First-principles data

We ran DFT (PBE) on hexagonal FeScGe (P-62m, no. 189) and found that its unit cell volume (Z = 3) is 144.4 Å³. When tetragonal Pr<sub>2</sub>VO<sub>8</sub>As (I-4m2, no. 119) is calculated with DFT (r2SCAN), the volume of the conventional unit cell is 353.5 Å³ and the number of atoms in the cell is 24. We ran rVV10 on rhombohedral SnSb<sub>2</sub>S<sub>2</sub>Te<sub>2</sub> (R3m, no. 160) and found that its unit cell volume (hexagonal axes, Z = 3) is 620.0 Å³ and its volume per atom is 29.52 Å³. When orthorhombic ordered Sc<sub>0.5</sub>In<sub>0.5</sub>N (Imma, no. 74) is calculated with MACE-MPA-0+D3(BJ) (machine-learned potential), the volume of the conventional unit cell (32 atoms) is 380.6 Å³ and the volume per atom is 11.89 Å³. When ScTlSnBr6 (P312) is calculated with SevenNet-l3i5 (machine-learned potential), the unit-cell volume (9 atoms) is 349.4 Å³. We ran DFT (r2SCAN) on rhombohedral CrMnNaCl<sub>6</sub> (R3, no. 146) and found that its cell volume (hexagonal axes) is 611.5 Å³ and its number of atoms in the cell is 27. When Hf2SnSe6 (R-3) is calculated with HSE06+D3, the conventional cell volume (hexagonal axes) is 709.9 Å³ and the number of atoms in the cell is 27. When monoclinic RuPSe (P2<sub>1</sub>/c, no. 14) is calculated with SevenNet-l3i5 (machine-learned potential), the unit-cell volume (12 atoms) is 200.3 Å³.